Calculated properties

| Crystal | Space group | Theory | E_f [eV/atom] | lab value |
|---|---|---|---|---|
| Hg2Nb2O7 | No. 227 | r2SCAN | -2.00 | - |
| La2Ni3Zn | No. 166 | revTPSS | -0.22 | - |
| Cs2MoBr4Cl2 | No. 12 | r2SCAN+U+rVV10 | -1.48 | - |
| orthorhombic Bi2Se3 | Pnma | r2SCAN+D4 | -0.43 | Bi2Se3 (R-3m): formation enthalpy = -145.5 kJ/mol, or -0.3016 eV/atom (298.15 K, selected average of experimental determinations) |
| Y-CsSnI3 | - | HSE06 | -1.03 | - |
| V3SBr7 | No. 8 | r2SCAN+U+rVV10 | -1.01 | - |
| AgAlP2S6 | C2 | r2SCAN+rVV10 | -0.54 | - |
| HgSH | P21/c | r2SCAN+rVV10 | -0.13 | - |
| MoHf2S6 | R-3 | rVV10 | -1.30 | - |
| UH2I2 | No. 164 | r2SCAN+rVV10 | -0.81 | - |
| La4PtAu2Pb | No. 8 | r2SCAN | -0.93 | - |
| Ca2MgGeN | No. 123 | r2SCAN | -0.78 | - |